## ZnIn2Se4 (space group P-42m), -1% biaxial strain in the (001) plane
DFT-r2SCAN results
strain energy E_s: 0.940 meV per atom
average of the two in-plane principal stresses (tension taken as positive): -0.555 GPa